DFT results

MgSnPAs (R3m, #160) (in the CdSnPAs lattice) was studied in HSE, where its calculated smallest direct gap equals 0.319 eV.
Within r²SCAN+rVV10, BaEuHgTe3 (Cmcm, #63) is found to have a Vzz at the Ba nucleus of -4.42 ×10²¹ V/m², a ηQ(Ba) of 0.82, an absolute value of eQV_zz/h at the barium nucleus of 25.2 MHz, a highest-frequency Ba NQR line of 14.0 MHz, a Vzz at the Eu nucleus of -2.96 ×10²¹ V/m² and a ηQ(Eu) of 0.54.